compound; space group; theory; result
CaTaPd6; P4/mmm; r²SCAN; unit-cell volume (8 atoms) 128.6 Å³
TaNbV3Al; R3m; r²SCAN; "unit cell volume (hexagonal axes) 272.4 Å³; number of atoms in the cell 18"
Tl3Ca2CeSe6; C2/m; r²SCAN+rVV10; "cell volume 685.0 Å³; number of formula units Z 2"
body-centered cubic tungsten; -; PBE+SOC; "unit cell volume 32.31 Å³; number of atoms in the cell 2"
Co2Pd2Pt; P41212; r²SCAN; "volume of the conventional unit cell 272.0 Å³; number of formula units Z 4"
silver metaborate (AgBO2); C2/m; r²SCAN+rVV10; unit cell volume (Z = 4) 191.6 Å³
ZnGeAsP; P2; HSE; "unit cell volume 256.6 Å³; number of atoms in the cell 12; volume per atom 21.38 Å³"
monoclinic potassium chlorate; -; HSE; "cell volume (10 atoms) 181.4 Å³; volume per atom 18.14 Å³"